Simulation summary

When HfTiRh6 [P4/mmm] is calculated with DFT-r2SCAN (remark: metallic, and in good metals electrons carry most of the heat), the electronic contribution to the thermal conductivity at 300 K (Wiedemann–Franz law) is 53 W/m-K, the Pugh's ductility index (B/G) is 1.91, the P-wave velocity VP is 5.88 km s⁻¹, the transverse sound velocity is 3.27 km s⁻¹, the Debye velocity is 3.64 km s⁻¹, the Debye temperature TD is 444 K and the minimum lattice thermal conductivity κ_min is 1.2 W/m-K. We ran DFT-r2SCAN on orthorhombic Ag₂LaBa [No. 31] and found that its La quadrupolar coupling magnitude is 45.7 MHz and its maximum lanthanum nuclear quadrupole resonance (NQR) frequency is 9.78 MHz.